{"compound": "tetragonal ScCu14Al", "space_group": "P4/mmm, no. 123", "method": "r²SCAN", "total spin moment [μB/formula unit]": 0.00}
{"compound": "CsCl-type RuSi", "method": "r²SCAN", "net magnetic moment [μB/formula unit]": 0.00}
{"compound": "NaLi2H3", "space_group": "Immm", "method": "r²SCANh", "magnetic moment [μB/formula unit]": 0.00}
{"compound": "hexagonal CeMn3B2", "space_group": "P6/mmm, no. 191", "method": "DFT-LDA", "remark": "another spin order may be lower", "net moment [μB per formula unit]": 3.70}
{"compound": "trigonal AsPTe2I2", "space_group": "P3m1, no. 156", "method": "optB86b-vdW", "net moment [μB per formula unit]": 0.00}
{"compound": "triclinic Mn3Br7", "space_group": "P-1, no. 2", "method": "r²SCAN+U+rVV10", "magnetic moment per formula unit [μB]": 0.00}
{"compound": "rhombohedral SbSiTe3", "space_group": "R-3, no. 148", "method": "optB86b-vdW", "magnetic moment [μB/formula unit]": 0.00}
{"compound": "trigonal ZrTaTe4", "space_group": "P-3m1, no. 164", "method": "r²SCAN+rVV10", "total magnetic moment [μB/formula unit]": 0.00}
{"compound": "monoclinic BaCrF4", "space_group": "C2/m, no. 12", "method": "r²SCAN+U", "remark": "the magnetic order is undecided", "total magnetic moment [μB per formula unit]": 4.00}
{"compound": "orthorhombic Tl2P2S6", "space_group": "Immm, no. 71", "method": "r²SCAN+rVV10", "magnetic moment [μB/formula unit]": 0.00}
{"compound": "orthorhombic Li2CaO2", "space_group": "Pnma, no. 62", "method": "r²SCAN", "total magnetic moment [μB per formula unit]": 0.00}
{"compound": "orthorhombic Cr3GaN", "space_group": "Cmcm, no. 63", "method": "GGA-PBEsol", "remark": "doubtful; another spin order may be lower", "net magnetic moment per formula unit [μB]": 0.65}
{"compound": "PbIF", "space_group": "P4/nmm", "method": "r²SCAN+rVV10", "magnetic moment [μB/formula unit]": 0.00}
{"compound": "triclinic Fe6V12O35", "space_group": "P1, no. 1", "method": "r²SCAN+U", "magnetic moment [μB per formula unit]": 0.00}
{"compound": "epsilon-Au3In", "method": "r²SCAN+rVV10", "net magnetic moment [μB per formula unit]": 0.00}
{"compound": "tetragonal RhCu", "space_group": "P4/mmm, no. 123", "method": "vdW-DF2", "remark": "another spin order may be lower", "total spin moment [μB/formula unit]": 0.74}
{"compound": "tetragonal Mn10FeCoNi8", "space_group": "I4/m, no. 87", "method": "EV93", "remark": "another spin order may be lower", "total magnetic moment [μB/formula unit]": 45.22}
{"compound": "tetragonal YTi2Ga2", "space_group": "I4/mmm, no. 139", "method": "DFT-LDA", "remark": "other calculations of this phase find no net moment", "total magnetic moment per formula unit [μB]": 0.88}
{"compound": "orthorhombic AgMg2GaSe4", "space_group": "Pmn2_1, no. 31", "method": "r²SCAN", "magnetic moment per formula unit [μB]": 0.00}
{"compound": "ZnV2O6", "space_group": "C2/m", "method": "HSE", "magnetic moment [μB per formula unit]": 0.00}
{"compound": "Na4FeS4", "space_group": "P-421c", "method": "r²SCAN+rVV10", "remark": "the magnetic order is undecided", "magnetic moment [μB/formula unit]": 4.00}
{"compound": "orthorhombic Co5RuGe2Si", "space_group": "Amm2, no. 38", "method": "optPBE-vdW", "remark": "another spin order may be lower", "magnetic moment [μB per formula unit]": 5.37}
{"compound": "rhombohedral Na7Lu8MgS16", "space_group": "R-3m, no. 166", "method": "HSE", "net moment [μB per formula unit]": 0.00}
{"compound": "triclinic Cr2SeS2", "space_group": "P-1, no. 2", "method": "r²SCAN", "net magnetic moment [μB per formula unit]": 0.00}